## rhombohedral diantimony tritelluride in No. 166
r2SCAN+rVV10 results
remark: may be too low, without LO-TO splitting
highest lattice vibrational frequency: 174 cm^-1

## Ba₂SSe₃ in No. 1
HSE06 with spin–orbit coupling results
relaxation-time-normalized electrical conductivity of the undoped crystal along its most conductive axis at 900 K: 0.0027 ×10¹⁸ per Ω m s
undoped σ/τ along the second-best conducting axis at 900 K: 0.00017 ×10¹⁸ per Ω m s
intrinsic conductivity per relaxation time σ/τ at 900 K along the least conductive axis: 2.6e-05 ×10¹⁸ per Ω m s

## CsAgSeBr6 in P312
r2SCAN+rVV10 shifted to the HSE06 gap results
zero-frequency electronic refractive index: 2.14
high-frequency dielectric constant: 4.57
refractive index n (λ = 589 nm): 2.35
Δn(λ → ∞): 0.076
birefringence (λ = 589 nm): 0.168
E_onset (direct absorption, α = 1/μm): 2.63 eV

## Nb₃Ge/Ge(111) metal-semiconductor junction
r2SCAN meta-GGA results
γ_int: 0.636 J/m^2

## AsCuRb₅Sb in No. 160
rev-vdW-DF2 results
volume per atom: 37.7 Å³/atom

## Ba₃Se₈Ta₂ in No. 3
r2SCAN+rVV10 shifted to the HSE06 gap results
zero-frequency electronic refractive index: 3.03
high-frequency dielectric constant: 9.16
refractive index n (λ = 589 nm): 3.94
Δn(λ → ∞): 0.071
birefringence (λ = 589 nm): 0.530
E_onset (direct absorption, α = 1/μm): 1.41 eV

## β-copper divanadate
r2SCAN meta-GGA results
highest lattice vibrational frequency: 1006 cm^-1
highest LO phonon frequency at Γ: 1006 cm^-1
average phonon frequency: 386 cm^-1
Debye temperature from the first moment of the phonon density of states: 740 K
largest gap in the phonon spectrum: 81 cm^-1
vibrational energy at 0 K: 71.7 meV/atom

## LiBaAs in P-6m2, Ge on As's site
HSE06 hybrid DFT results
(+2/+1) defect level above the top of the valence band: 0.01 eV
(+2/+1) defect level below the bottom of the conduction band: 1.22 eV
(+1/0) defect level above the top of the valence band: 0.17 eV
(+1/0) defect level below the bottom of the conduction band: 1.05 eV
(0/-1) defect level above the top of the valence band: 0.65 eV
(0/-1) defect level below the bottom of the conduction band: 0.58 eV

## Fm-3m HfN(100) on Pm-3m VRh3(110)
r2SCAN+rVV10 results
ideal work of separation (W_sep): 3.66 J/m^2
shortest interfacial contact distance: 2.08 Å
work function of HfN minus that of VRh₃: -2.01 eV

## AlGeO3 in P-31m
r2SCAN meta-GGA results
remark: without LO-TO splitting
ω_max(Γ): 822 cm^-1

## AgAuSc(1 0 0) slab in No. 129, d_slab = 7.0 Å
DFT (PBEsol) results
workfunction: 3.78 eV

## CeIr₂ in No. 227
r2SCAN meta-GGA results
electric field gradient (EFG) Vzz at cerium nuclei: 0.00 ×10²¹ V/m²

## AgPt₂S₄ in No. 10
r2SCAN with spin–orbit coupling results
remark: The undoped crystal's own electrons and holes change the coefficient by 10 μV/K or more up to 10¹⁸ per cm³ at 600 K and up to 10¹⁹ at 900 K, and the second set's often at heavier doping and lower temperature too. Those values, of which some even have their sign reversed, hang on the gap, and on giving electrons and holes the same relaxation time. r2SCAN usually makes a gap too narrow. HSE06 gives these bands a gap of 1.12 eV
relaxation-time-normalized electrical conductivity of the undoped crystal along its most conductive axis at 300 K: 0.00018 ×10¹⁸ per Ω m s
relaxation-time-normalized electrical conductivity of the undoped crystal along its most conductive axis at 600 K: 0.055 ×10¹⁸ per Ω m s
relaxation-time-normalized electrical conductivity of the undoped crystal along its most conductive axis at 900 K: 0.49 ×10¹⁸ per Ω m s
undoped σ/τ along the second-best conducting axis at 300 K: 0.00017 ×10¹⁸ per Ω m s
undoped σ/τ along the second-best conducting axis at 600 K: 0.050 ×10¹⁸ per Ω m s
undoped σ/τ along the second-best conducting axis at 900 K: 0.45 ×10¹⁸ per Ω m s

## Sc₂Zn₃Zr₃ in No. 71
r2SCAN meta-GGA results
bare conduction-electron plasma energy Ep: 2.47 eV
minimum unscreened ħω_p over polarizations: 1.66 eV
lowest volume plasmon energy Ep: 14.38 eV
solar energy absorption of an opaque layer: 44 %
visible transmittance T_vis at a film thickness of 10 nm: 20 %
spectral extent of optical hyperbolicity: 0.00 eV

## Au₂KO₄ in No. 88
HSE06 hybrid DFT results
calculated VBM–CBM gap: 0.00 eV

## RbAg3S2 in C2/m, V on Ag's site, site 4i at 0.4 0 0.35, in the growth that favours it most
r2SCAN with HSE06 band edges results
remark: further charges may be stable
defect formation enthalpy with the Fermi energy at midgap: 1.68 eV